Calculated properties

Formula  Symmetry  Functional  Remark  Result
monoclinic Na2UN3  C2/m, monoclinic  r²SCAN shifted to the HSE06 gap with spin–orbit coupling  -  calculated optical absorption onset relative to Eg 0.02 eV; ideal solar cell efficiency η (thickness L = 0.5 μm, direct absorption) 26.7 %
BaWS4  P21/c  r²SCAN+rVV10 shifted to the HSE06 gap  -  calculated optical absorption onset relative to Eg 0.01 eV; direct absorption edge (α = 10 μm⁻¹) 2.79 eV; α_dir(589 nm) 0.00 per μm; ideal solar cell efficiency η (thickness L = 0.5 μm, direct absorption) 11.0 %
Np2H4S  R-3m  r²SCAN shifted to the HSE06 gap  -  calculated optical absorption onset relative to Eg 0.02 eV; direct absorption edge (α = 10 μm⁻¹) 2.39 eV; α_dir(589 nm) 5.0 per μm; ideal solar cell efficiency η (thickness L = 0.5 μm, direct absorption) 23.2 %
orthorhombic UI2Cl  Cmcm, orthorhombic  r²SCAN+rVV10 shifted to the HSE06 gap  -  calculated optical absorption onset relative to Eg 0.04 eV; direct absorption edge (α = 10 μm⁻¹) 1.93 eV; ideal solar cell efficiency η (thickness L = 0.5 μm, direct absorption) 26.9 %
orthorhombic Fr2Rh3Se4  Fmmm, orthorhombic  r²SCAN+rVV10 shifted to the HSE06 gap  -  calculated optical absorption onset relative to Eg 0.17 eV; direct absorption edge (α = 10 μm⁻¹) 2.21 eV; α_dir(589 nm) 0.62 per μm; ideal solar cell efficiency η (thickness L = 0.5 μm, direct absorption) 22.7 %
tetragonal AgCmTe2  P-421m, tetragonal  r²SCAN+rVV10 shifted to the HSE06 gap  -  calculated optical absorption onset relative to Eg 0.38 eV; direct absorption edge (α = 10 μm⁻¹) 2.26 eV; α_dir(589 nm) 3.8 per μm; ideal solar cell efficiency η (thickness L = 0.5 μm, direct absorption) 20.6 %
triclinic RbMgFe2Br8  P1, triclinic  r²SCAN+U+rVV10 shifted to the HSE06 gap  -  calculated optical absorption onset relative to Eg 0.92 eV; direct absorption edge (α = 10 μm⁻¹) 3.20 eV; α_dir(589 nm) 0.00 per μm; ideal solar cell efficiency η (thickness L = 0.5 μm, direct absorption) 8.6 %
La3AgSnSe7  P63  r²SCAN+rVV10 shifted to the HSE06 gap  -  calculated optical absorption onset relative to Eg 0.37 eV; direct absorption edge (α = 10 μm⁻¹) 2.80 eV; α_dir(589 nm) 0.00 per μm; ideal solar cell efficiency η (thickness L = 0.5 μm, direct absorption) 9.7 %
orthorhombic FrCuZrS3  Cmcm, orthorhombic  r²SCAN shifted to the HSE06 gap  -  calculated optical absorption onset relative to Eg 0.05 eV; direct absorption edge (α = 10 μm⁻¹) 2.62 eV; α_dir(589 nm) 2.3 per μm; ideal solar cell efficiency η (thickness L = 0.5 μm, direct absorption) 27.5 %
AgCuIn2S4  I-42m  r²SCAN shifted to the HSE06 gap  -  calculated optical absorption onset relative to Eg 0.02 eV; direct absorption edge (α = 10 μm⁻¹) 2.52 eV; α_dir(589 nm) 7.5 per μm; ideal solar cell efficiency η (thickness L = 0.5 μm, direct absorption) 31.7 %
1T-PtS2  -  r²SCAN+rVV10 shifted to the HSE06 gap  -  calculated optical absorption onset relative to Eg 0.40 eV; direct absorption edge (α = 10 μm⁻¹) 2.02 eV; α_dir(589 nm) 19 per μm; ideal solar cell efficiency η (thickness L = 0.5 μm, direct absorption) 20.7 %
CuIrSiS4  Imma  r²SCAN shifted to the HSE06 gap  -  calculated optical absorption onset relative to Eg 0.12 eV; direct absorption edge (α = 10 μm⁻¹) 2.68 eV; α_dir(589 nm) 0.48 per μm; ideal solar cell efficiency η (thickness L = 0.5 μm, direct absorption) 18.5 %
trigonal SmYGeBr2  P3m1, trigonal  r²SCAN+rVV10 shifted to the HSE06 gap  4f levels left out  calculated optical absorption onset relative to Eg 0.42 eV; direct absorption edge (α = 10 μm⁻¹) 0.93 eV; α_dir(589 nm) 31 per μm; ideal solar cell efficiency η (thickness L = 0.5 μm, direct absorption) 9.2 %
monoclinic AgPuBr5  C2/c, monoclinic  r²SCAN+rVV10 shifted to the HSE06 gap  -  calculated optical absorption onset relative to Eg 0.03 eV; direct absorption edge (α = 10 μm⁻¹) 1.75 eV; α_dir(589 nm) 6.4 per μm; ideal solar cell efficiency η (thickness L = 0.5 μm, direct absorption) 31.8 %
monoclinic BaSr2RhO6  P21/c, monoclinic  r²SCAN shifted to the HSE06 gap  -  calculated optical absorption onset relative to Eg 0.08 eV; direct absorption edge (α = 10 μm⁻¹) 1.92 eV; α_dir(589 nm) 35 per μm; ideal solar cell efficiency η (thickness L = 0.5 μm, direct absorption) 28.6 %
monoclinic Li2PbThTe4  P2/m, monoclinic  r²SCAN+rVV10 shifted to the HSE06 gap  -  calculated optical absorption onset relative to Eg 0.93 eV; direct absorption edge (α = 10 μm⁻¹) 2.57 eV; α_dir(589 nm) 0.78 per μm; ideal solar cell efficiency η (thickness L = 0.5 μm, direct absorption) 12.1 %
CuNbO3  Pnma  r²SCAN shifted to the HSE06 gap  -  calculated optical absorption onset relative to Eg 0.05 eV; direct absorption edge (α = 10 μm⁻¹) 1.59 eV; α_dir(589 nm) 24 per μm; ideal solar cell efficiency η (thickness L = 0.5 μm, direct absorption) 30.9 %
trigonal PbAm3I8  P3m1, trigonal  r²SCAN+rVV10 shifted to the HSE06 gap  -  calculated optical absorption onset relative to Eg 0.26 eV; direct absorption edge (α = 10 μm⁻¹) 1.86 eV; α_dir(589 nm) 12 per μm; ideal solar cell efficiency η (thickness L = 0.5 μm, direct absorption) 24.0 %
rhombohedral AuCrTe2  R-3m, rhombohedral  r²SCAN+rVV10 shifted to the HSE06 gap  -  calculated optical absorption onset relative to Eg 1.20 eV; direct absorption edge (α = 10 μm⁻¹) 1.74 eV; α_dir(589 nm) 13 per μm; ideal solar cell efficiency η (thickness L = 0.5 μm, direct absorption) 3.9 %
monoclinic RbKCuBr4  P21/m, monoclinic  r²SCAN+rVV10 shifted to the HSE06 gap  -  calculated optical absorption onset relative to Eg 0.02 eV; direct absorption edge (α = 10 μm⁻¹) 1.90 eV; α_dir(589 nm) 6.3 per μm; ideal solar cell efficiency η (thickness L = 0.5 μm, direct absorption) 25.6 %
monoclinic RbNaAuAs  P21/m, monoclinic  r²SCAN+rVV10 shifted to the HSE06 gap  -  calculated optical absorption onset relative to Eg 0.39 eV; direct absorption edge (α = 10 μm⁻¹) 1.46 eV; α_dir(589 nm) 18 per μm; ideal solar cell efficiency η (thickness L = 0.5 μm, direct absorption) 21.4 %
monoclinic Cu2InGaTe2Se2  C2, monoclinic  r²SCAN+rVV10 shifted to the HSE06 gap  -  calculated optical absorption onset relative to Eg 0.05 eV; direct absorption edge (α = 10 μm⁻¹) 2.12 eV; α_dir(589 nm) 9.7 per μm; ideal solar cell efficiency η (thickness L = 0.5 μm, direct absorption) 29.5 %
rhombohedral KBa3NpS6  R-3c, rhombohedral  r²SCAN+rVV10 shifted to the HSE06 gap  -  calculated optical absorption onset relative to Eg 0.02 eV; direct absorption edge (α = 10 μm⁻¹) 2.56 eV; α_dir(589 nm) 0.70 per μm; ideal solar cell efficiency η (thickness L = 0.5 μm, direct absorption) 20.9 %
monoclinic Pb3SnBr6Cl2  C2/m, monoclinic  r²SCAN shifted to the HSE06 gap with spin–orbit coupling  -  calculated optical absorption onset relative to Eg 0.25 eV; direct absorption edge (α = 10 μm⁻¹) 2.89 eV; α_dir(589 nm) 0.00 per μm; ideal solar cell efficiency η (thickness L = 0.5 μm, direct absorption) 12.6 %
orthorhombic Ca2SnTe3  Immm, orthorhombic  r²SCAN+rVV10 shifted to the HSE06 gap  -  calculated optical absorption onset relative to Eg 0.07 eV; direct absorption edge (α = 10 μm⁻¹) 1.64 eV; ideal solar cell efficiency η (thickness L = 0.5 μm, direct absorption) 28.6 %
monoclinic PdRuBr6  C2/m, monoclinic  r²SCAN+rVV10 shifted to the HSE06 gap  -  calculated optical absorption onset relative to Eg 0.08 eV; direct absorption edge (α = 10 μm⁻¹) 1.87 eV; α_dir(589 nm) 19 per μm; ideal solar cell efficiency η (thickness L = 0.5 μm, direct absorption) 29.3 %
monoclinic Li3BiI6  C2, monoclinic  r²SCAN shifted to the HSE06 gap with spin–orbit coupling  -  calculated optical absorption onset relative to Eg 0.09 eV; direct absorption edge (α = 10 μm⁻¹) 2.51 eV; α_dir(589 nm) 0.00 per μm; ideal solar cell efficiency η (thickness L = 0.5 μm, direct absorption) 12.4 %
Fe2TiO4  C2/c  r²SCAN+U shifted to the HSE06 gap  -  calculated optical absorption onset relative to Eg 0.30 eV; direct absorption edge (α = 10 μm⁻¹) 2.51 eV; α_dir(589 nm) 0.51 per μm; ideal solar cell efficiency η (thickness L = 0.5 μm, direct absorption) 16.8 %
InGa2N3  Cmc21  r²SCAN shifted to the HSE06 gap  -  calculated optical absorption onset relative to Eg 0.02 eV; direct absorption edge (α = 10 μm⁻¹) 3.23 eV; α_dir(589 nm) 0.00 per μm; ideal solar cell efficiency η (thickness L = 0.5 μm, direct absorption) 18.5 %
tetragonal Rb2CoNpO6  I4/mmm, tetragonal  r²SCAN+U shifted to the HSE06 gap  -  calculated optical absorption onset relative to Eg 0.62 eV; direct absorption edge (α = 10 μm⁻¹) 2.79 eV; α_dir(589 nm) 0.00 per μm; ideal solar cell efficiency η (thickness L = 0.5 μm, direct absorption) 6.7 %
triclinic Fe5V(PO4)6  P1, triclinic  r²SCAN+U shifted to the HSE06 gap  -  calculated optical absorption onset relative to Eg 0.01 eV; direct absorption edge (α = 10 μm⁻¹) 2.87 eV; α_dir(589 nm) 0.91 per μm; ideal solar cell efficiency η (thickness L = 0.5 μm, direct absorption) 9.1 %
monoclinic Ba2ZnBiP  P21/m, monoclinic  r²SCAN shifted to the HSE06 gap with spin–orbit coupling  -  calculated optical absorption onset relative to Eg 0.29 eV; direct absorption edge (α = 10 μm⁻¹) 1.44 eV; α_dir(589 nm) 33 per μm; ideal solar cell efficiency η (thickness L = 0.5 μm, direct absorption) 17.6 %